Calculated properties

Crystal & Symmetry & System & Functional & Enthalpy difference with respect to the C2/m structure [meV per atom] \\
\hline
MoWNb & P3m1 & 16 GPa & MACE-MPA-0 (machine-learned potential) & 5.35 \\